First-principles data

[hybrid DFT (HSE06)] K2CoSnO4 (I-4): calculated smallest direct gap = 2.78 eV, calculated Eg^SOC = 2.43 eV
[DFT (r2SCAN)] Bi2GeS4 (R-3m, no. 166): r2SCAN-calculated ε_inf = 15.66
[DFT (r2SCAN)] Na2LiScCl6 (R3), Sr substituting for Na (site 2 of 2), 1 in 6: cell spin magnetic moment = 1 μB, max. atomic spin moment ms = 0.375 μB
[DFT (r2SCAN)] KAlO2 (P6_3/mmc, no. 194): enthalpy of formation = -2.65 eV/atom [measured: KAlO2 (Pbca): formation enthalpy = -1141 kJ/mol (298 K)]